r²SCAN gives Ru$_{2}$WAl (space group Fm-3m, #225) a ruthenium 4d density of states at the Fermi energy per eV per ruthenium atom of 0.88, a tungsten 5d density of states at the Fermi energy per eV per tungsten atom of 1.42 and an aluminum 3p density of states at the Fermi energy per eV per aluminum atom of 0.11.

r²SCAN predicts that SrCaCuAs$_{2}$ (space group Cmc2$_{1}$, #36) has a magnitude of C$_{Q}$(Ca) of 1.18 MHz, a maximum calcium nuclear quadrupole resonance (NQR) frequency of 0.251 MHz, a Cu-site V$_{zz}$ of -1.61 ×10²¹ V/m², an asymmetry parameter η of the Cu EFG tensor of 0.33, a magnitude of C$_{Q}$(Cu) of 8.59 MHz and a maximum copper nuclear quadrupole resonance (NQR) frequency of 4.37 MHz.